Q: What does r2SCAN give for tetragonal Y₃Mg₄Ag intermetallic (space group P4/mmm)?
A: The Ag-site V_zz is -4.92 ×10²¹ V/m² and the quadrupole asymmetry parameter for silver is 0.00.

Q: What does HSE06 give for monoclinic sodium gallium telluride Na₂Ga₂Te₃ (space group C2/m)?
A: The theoretical smallest direct band-gap energy E_g,dir is 1.91 eV, the theoretical E_gap with SO coupling is 1.79 eV and the theoretical min. direct gap (incl. SOC) is 1.79 eV.

Task: estimate the r2SCAN result for orthorhombic silver platinum fluoride Ag₃PtF₈ (space group C222).
Answer: bulk modulus −V(∂P/∂V) 19.5 GPa

Q: What does r2SCAN give for the (111) facet of inverse perovskite Ti₃InC (terminated by half a plane of C over Ti₃In)?
A: The γ_surf is 2.42 J m-2.

Q: What does r2SCAN+rVV10 with HSE06 band edges give for the As vacancy in rhombohedral barium aluminum arsenide Ba₃Al₃As₅ (space group R3̄c) (18e site at (0.63, 0, 0.25), most favorable growth conditions for the defect) (remark: further charges may be stable)?
A: The charge-state +3 formation energy (E_F at the VB maximum) is 0.36 eV, the charge-state +2 formation energy (E_F at the VB maximum) is 0.39 eV, the charge-state +1 formation energy (E_F at the VB maximum) is 0.44 eV, the charge-state 0 formation energy (E_F at the VB maximum) is 1.81 eV and the charge-state -1 formation energy (E_F at the VB maximum) is 3.36 eV.

Q: What does r2SCAN give for hexagonal Mn₄ZnSiC₂ (space group P6̄m2)?
A: The electronic DOS at the Fermi energy is 0.11 per eV per atom.

Task: estimate the r2SCAN+U result for monoclinic potassium thallium cerium chloride K₂TlCeCl₆ (space group P2₁/c).
Answer: energy above the convex hull 34 meV/atom and ρ_calc 3.20 g/cm^3

Task: estimate the r2SCAN+D3(BJ)-ATM result for Li3NbO4 (space group I4/mmm) (+0.75% biaxial strain in the (110) plane).
Answer: lowest optical phonon frequency at Γ (imaginary shown as negative) -144.8 cm⁻¹, mean clamped-ion dielectric constant 4.514 and long-wavelength index of refraction (isotropic average) 2.125

Task: estimate the r2SCAN result for orthorhombic Na₃MoO₃N (space group Pmn2₁).
Answer: powder SHG coefficient 3.10 pm/V, maximum second-order NLO coefficient d for co-polarized fundamental and SH waves 5.28 pm/V and Miller δ 0.595 pm/V

Task: estimate the HSE06 + spin-orbit coupling result for monoclinic Ge₅SeS₄ (space group C2/m).
Answer: Seebeck coefficient along the maximum-conductivity direction at zero doping and T = 300 K 132 μV K⁻¹, Seebeck coefficient along the maximum-conductivity direction at zero doping and T = 600 K 83 μV K⁻¹, Seebeck coefficient along the maximum-conductivity direction at zero doping and T = 900 K 64 μV K⁻¹, zero-doping Seebeck coefficient at 300 K in the second most conductive principal direction 136 μV K⁻¹, zero-doping Seebeck coefficient at 600 K in the second most conductive principal direction 92 μV K⁻¹ and zero-doping Seebeck coefficient at 900 K in the second most conductive principal direction 72 μV K⁻¹

Task: estimate the r2SCAN+D3(BJ) result for monoclinic CF₂OS (space group P2₁/c) (ε_biax = -0.75% in the (010) plane) (remark: doubtful).
Answer: hole effective mass (harmonic mean over directions) 3.397 m_e

Q: What does r2SCAN+U give for triclinic rubidium tungsten fluoride RbWF₆ (space group P1̄)?
A: The energy above the convex hull is 0.0 meV/atom and the ρ_calc is 4.94 g/cm^3.